With r2SCAN+U, we obtain for monoclinic Ni₄O₅Zn (space group C2/m) an RMS atomic displacement (O, a axis, 298 K) of 0.070 Å, a r.m.s. amplitude of vibration of oxygen parallel to the b axis at 298 K of 0.070 Å and a root mean square atomic displacement (O, ∥ c, 298 K) of 0.070 Å.